First-principles data

Formula & Space group & Functional & Remark & Result \\
\hline
Cd2SeS & I-42d, #122 & r2SCAN and r2SCAN+rVV10 & signs depend on the cell's orientation & ionic contribution to the clamped EO tensor element r41 1.00 pm/V; ionic contribution to the clamped EO tensor element r63 0.98 pm/V \\
Rb6Si10O23 & Amm2, #38 & r²SCAN & signs depend on the cell's orientation & ionic contribution to the clamped EO tensor element r42 1.20 pm/V; ionic contribution to the clamped EO tensor element r33 -1.07 pm/V; ionic contribution to the clamped EO tensor element r23 0.78 pm/V; ionic contribution to the clamped EO tensor element r51 -0.12 pm/V; ionic contribution to the clamped EO tensor element r13 0.02 pm/V \\
Bi(HSeO3)(SeO3) & Cmc21 & r2SCAN and r2SCAN+rVV10 & signs depend on the cell's orientation & ionic contribution to the clamped EO tensor element r33 -3.79 pm/V; ionic contribution to the clamped EO tensor element r42 -0.53 pm/V; ionic contribution to the clamped EO tensor element r23 -0.28 pm/V; ionic contribution to the clamped EO tensor element r13 -0.16 pm/V; ionic contribution to the clamped EO tensor element r51 0.22 pm/V \\
GeRuSe & Pmn21 & r²SCAN & signs depend on the cell's orientation & ionic contribution to the clamped EO tensor element r33 0.88 pm/V; ionic contribution to the clamped EO tensor element r51 1.48 pm/V; ionic contribution to the clamped EO tensor element r13 0.51 pm/V; ionic contribution to the clamped EO tensor element r42 0.58 pm/V; ionic contribution to the clamped EO tensor element r23 0.54 pm/V \\